Simulation summary

formula  symmetry  case  functional  remark  result
Hf3Pd12Zn  P4/mmm  -  r2SCAN  -  CIELAB lightness L* 82; a* value -2; CIELAB b* (+ yellow, − blue) -1; C* 3
argutite (GeO2)  -  F_O-N_O associate  r2SCAN  F_O–N_O(+4) may not be converged  metastable transition level (5+/4+) above Ev -0.81 eV
SnSc3Li3Ge2  P-62m  -  r2SCAN  -  CIELAB lightness L* 77; a* value -3; CIELAB b* (+ yellow, − blue) 0.00; C* 3
YBO2Te  Cmc21  at 300 K  r2SCAN  -  b-direction phonon thermal conductivity kph 2.0 W/m-K
ZnLiNaF4  Cmcm  -  r2SCAN  -  magnitude of the Li quadrupole coupling constant 0.082 MHz; highest NQR transition frequency for Li 0.044 MHz; zinc electric field gradient (Vzz) 4.96 ×10²¹ V/m²; ηQ(Zn) 0.36; magnitude of the Zn quadrupole coupling constant 14.6 MHz; highest NQR transition frequency for Zn 4.28 MHz
sodalite-type Mg4P6N12S  -  V_Mg  r2SCAN with HSE06 band edges  -  double acceptor level (-/2-) above Ev 2.56 eV; double acceptor level (-/2-) below Ec 3.79 eV
TiNb3Mo2C3  P3m1  -  r2SCAN  -  ΔEf -0.5 eV/atom
WZrGe2Si2  P4mm  -  revTPSS  -  ΔEf -0.4 eV/atom
AlLiAs2O7  C2  -  r2SCAN  -  number of electrons in occupied 3p states per Al atom 0.7; occupied Al 3p band centre relative to the VBM -4.55 eV; number of electrons in occupied 4s states per As atom 0.5; occupied As 4s band centre relative to the VBM -8.93 eV; number of electrons in occupied 4p states per As atom 1.2; occupied As 4p band centre relative to the VBM -4.97 eV
Zn2MgN2  P-3m1  T = 300 K  r2SCAN  -  Λ_median of heat-carrying phonons 6.0 nm; median phonon group velocity (heat-carrying modes) 3.8 km/s; median heat-carrier lifetime 1.7 ps
AlInCu2Se2S2  P1  electrons in the conduction band  HSE06 + spin-orbit coupling  -  absolute Seebeck coefficient S(T = 900 K) at doping level N = 1e+18 cm⁻³ -422 uV/K; absolute Seebeck coefficient S(T = 900 K) at doping level N = 1e+19 cm⁻³ -232 uV/K; absolute Seebeck coefficient S(T = 900 K) at doping level N = 1e+20 cm⁻³ -88 uV/K
ZnCdMg6O8  P4/mmm  electrons in the conduction band  HSE06 + spin-orbit coupling  -  absolute Seebeck coefficient S(T = 600 K) at doping level N = 1e+18 cm⁻³ -443 uV/K; absolute Seebeck coefficient S(T = 600 K) at doping level N = 1e+19 cm⁻³ -250 uV/K; absolute Seebeck coefficient S(T = 600 K) at doping level N = 1e+20 cm⁻³ -90 uV/K
Co4BaSb2O12  I4/m  T = 300 K  r2SCAN+U  -  cubic-to-harmonic force ratio in percent at classical thermal displacements 12; four-phonon percentage of the total scattering rate of heat-carrying phonons 6; 100 × κC/(κP + κC) 3
α-TeO2  P41212  Cl on O's site  r2SCAN with HSE06 band edges  -  transition level (+/-) above Ev 3.05 eV; transition level (+/-) below Ec 1.11 eV
Sb2TeSe2  Pnma  -  r2SCAN+rVV10  -  D_calc 5.99 g/cm3; E_hull (compound itself excluded from the hull) 23 meV/atom; cohesive energy (E_coh) 2.92 eV/atom
Bi2SrO4  C2/m  H_i  DD-RSH-CAM  -  transition level (+/-) above Ev 4.24 eV; transition level (+/-) below Ec 0.56 eV